Computed values

DFT-LDA predicts that ScGaN2 (space group C2/m) has a calculated smallest direct gap of 1.301 eV.

rSCAN gives PbSi5 (space group C2/m) (-1.2% equibiaxial strain in (001)) (remark: doubtful: the gap is so narrow that the bands may be crossed or inverted) a calculated smallest direct gap of 0.093 eV.

hybrid DFT (HSE06) gives InGa4P5 (space group R3m) (uniaxially strained by +2% along [0001], zero transverse strain) a calculated smallest direct gap of 1.844 eV.

TASK predicts that MgCd2Hg2Te5 (space group I-4m2) (uniaxially strained by +2% along [001], zero transverse strain) has a calculated smallest direct gap of 0.962 eV.

DFT (PBEsol) predicts that CdIn2S4 (space group I4/m) has a calculated smallest direct gap of 1.298 eV. When CdIn2S4 (phase not stated) is measured, the smallest direct gap is 2.65 eV (77 K, photovoltaic effect).

r2SCAN+D3(BJ) predicts that SiH3Cl (space group Cmc21) (under 1 GPa) has a calculated smallest direct gap of 5.948 eV.

LAK predicts that Cu2O (space group Pn-3m) (biaxially strained by +3% in the (110) plane, cell otherwise fixed) has a calculated smallest direct gap of 0.781 eV. In experiments on unstrained Cu2O (Pn-3m), the band gap is 2.2 eV (0 K).

M08-HX gives Na2SiSe3 (space group Cmc21) (-1% biaxial strain in the (001) plane) a calculated smallest direct gap of 5.423 eV.